1. inverse spinel dicobalt titanate [Imma]: r2SCAN+U B/G ratio 2.81, compressional wave velocity 7.16 km/s, S-wave velocity VS 3.52 km/s, average sound velocity 3.95 km/s, T_Debye 532 K, minimum lattice thermal conductivity κ_min 1.6 W/mK [observed: Co2TiO4 (spinel, Fd-3m): longitudinal speed of sound 6.97 km/s (polycrystal), transverse speed of sound 3.56 km/s (polycrystal)]
2. Y4Ag3In2 [C2/m]: r²SCAN (remark: metallic, and in good metals electrons carry most of the heat) B/G ratio 2.63, compressional wave velocity 3.75 km/s, S-wave velocity VS 1.89 km/s, average sound velocity 2.11 km/s, T_Debye 217 K, minimum lattice thermal conductivity κ_min 0.50 W/mK
3. CaLa2Ni4Al2 [C2/m]: r²SCAN (remark: metallic, and in good metals electrons carry most of the heat) B/G ratio 3.22, compressional wave velocity 4.36 km/s, S-wave velocity VS 2.04 km/s, average sound velocity 2.30 km/s, T_Debye 254 K, minimum lattice thermal conductivity κ_min 0.65 W/mK
4. Sr2CaGa4 [Immm]: r²SCAN (remark: metallic, and in good metals electrons carry most of the heat) B/G ratio 1.65, compressional wave velocity 3.98 km/s, S-wave velocity VS 2.30 km/s, average sound velocity 2.55 km/s, T_Debye 251 K, minimum lattice thermal conductivity κ_min 0.52 W/mK
5. Cu2 Ga1 La1 O7 Sr2 [Ima2]: r²SCAN B/G ratio 2.08, compressional wave velocity 5.89 km/s, S-wave velocity VS 3.19 km/s, average sound velocity 3.56 km/s, T_Debye 445 K, minimum lattice thermal conductivity κ_min 1.2 W/mK
6. Mg1 O6 Ru1 Ta1 [P42nm]: r²SCAN B/G ratio 2.08, compressional wave velocity 6.92 km/s, S-wave velocity VS 3.75 km/s, average sound velocity 4.18 km/s, T_Debye 559 K, minimum lattice thermal conductivity κ_min 1.6 W/mK
7. Nb1 Pd1 Ta6 [Cmmm]: r²SCAN (remark: metallic, and in good metals electrons carry most of the heat) B/G ratio 3.68, compressional wave velocity 4.24 km/s, S-wave velocity VS 1.89 km/s, average sound velocity 2.13 km/s, T_Debye 245 K, minimum lattice thermal conductivity κ_min 0.66 W/mK
8. Pt2AuZn8 [Immm]: r²SCAN (remark: metallic, and in good metals electrons carry most of the heat) B/G ratio 4.90, compressional wave velocity 3.71 km/s, S-wave velocity VS 1.49 km/s, average sound velocity 1.68 km/s, T_Debye 203 K, minimum lattice thermal conductivity κ_min 0.61 W/mK
9. Ag3TaTe4 [P-43m]: r2SCAN+rVV10 B/G ratio 2.13, compressional wave velocity 2.36 km/s, S-wave velocity VS 1.27 km/s, average sound velocity 1.41 km/s, T_Debye 133 K, minimum lattice thermal conductivity κ_min 0.27 W/mK
10. changchengite (BiIrS): r²SCAN B/G ratio 1.68, compressional wave velocity 4.50 km/s, S-wave velocity VS 2.59 km/s, average sound velocity 2.88 km/s, T_Debye 317 K, minimum lattice thermal conductivity κ_min 0.74 W/mK
11. ZrGe2O6 [P-31m]: r²SCAN B/G ratio 1.88, compressional wave velocity 8.30 km/s, S-wave velocity VS 4.63 km/s, average sound velocity 5.16 km/s, T_Debye 702 K, minimum lattice thermal conductivity κ_min 2.0 W/mK
12. Ta2Pd4Pt [C2/m]: r²SCAN (remark: metallic, and in good metals electrons carry most of the heat) B/G ratio 2.84, compressional wave velocity 4.80 km/s, S-wave velocity VS 2.35 km/s, average sound velocity 2.64 km/s, T_Debye 315 K, minimum lattice thermal conductivity κ_min 0.85 W/mK
13. Au2 Cu1 In2 Mg1 Y3 [Amm2]: r²SCAN (remark: metallic, and in good metals electrons carry most of the heat) B/G ratio 2.53, compressional wave velocity 3.97 km/s, S-wave velocity VS 2.02 km/s, average sound velocity 2.26 km/s, T_Debye 240 K, minimum lattice thermal conductivity κ_min 0.57 W/mK
14. Cu6 Si2 Y1 [P4/mmm]: r²SCAN (remark: metallic, and in good metals electrons carry most of the heat) B/G ratio 2.22, compressional wave velocity 5.56 km/s, S-wave velocity VS 2.95 km/s, average sound velocity 3.30 km/s, T_Debye 410 K, minimum lattice thermal conductivity κ_min 1.1 W/mK
15. B1 Ir3 Mg3 Zn2 [P-62m]: r²SCAN (remark: metallic, and in good metals electrons carry most of the heat) B/G ratio 1.85, compressional wave velocity 5.05 km/s, S-wave velocity VS 2.83 km/s, average sound velocity 3.15 km/s, T_Debye 392 K, minimum lattice thermal conductivity κ_min 1.0 W/mK
16. Au1 Ni1 Pd1 Zn3 Zr3 [P-6]: r²SCAN (remark: metallic, and in good metals electrons carry most of the heat) B/G ratio 2.79, compressional wave velocity 4.78 km/s, S-wave velocity VS 2.35 km/s, average sound velocity 2.64 km/s, T_Debye 306 K, minimum lattice thermal conductivity κ_min 0.80 W/mK